Simulation summary

Crystal; Symmetry; Method; Result
GaAgSc3; Cmcm, #63; r2SCAN; "stiffness coefficient c44 57.5 GPa; stiffness coefficient c55 28.8 GPa; stiffness coefficient c66 57.2 GPa"
Ti3Fe2Al3; P-62m; r2SCAN; "stiffness coefficient c11 227 GPa; stiffness coefficient c12 72.6 GPa; stiffness coefficient c13 62.4 GPa; stiffness coefficient c33 175 GPa; stiffness coefficient c44 76.4 GPa"
CdSiAsP; Cc, #9; r2SCAN; stiffness coefficient c46 -0.4 GPa
Cu2Ni3Ca; P6/mmm, #191; r2SCAN; "stiffness coefficient c11 193 GPa; stiffness coefficient c12 79.4 GPa; stiffness coefficient c13 85.4 GPa; stiffness coefficient c33 262 GPa; stiffness coefficient c44 64.0 GPa"
IrBa3N3; P63/m, #176; r2SCAN; "stiffness coefficient c11 98.6 GPa; stiffness coefficient c12 31.5 GPa; stiffness coefficient c13 36.0 GPa; stiffness coefficient c33 108 GPa; stiffness coefficient c44 25.9 GPa"
Al5NiTi; P4/mmm, #123; r2SCAN; "stiffness coefficient c11 238 GPa; stiffness coefficient c12 37.9 GPa; stiffness coefficient c13 79.1 GPa; stiffness coefficient c33 214 GPa; stiffness coefficient c44 64.9 GPa; stiffness coefficient c66 70.7 GPa"
PdMgLa2O6; P21/c, #14; r2SCAN; stiffness coefficient c46 -3.7 GPa
K2Zn(H2P2O7)2·2H2O; P-1, #2; r2SCAN; "stiffness coefficient c24 4.3 GPa; stiffness coefficient c25 2.8 GPa; stiffness coefficient c26 -0.5 GPa; stiffness coefficient c34 7.3 GPa; stiffness coefficient c35 4.5 GPa; stiffness coefficient c36 0.8 GPa"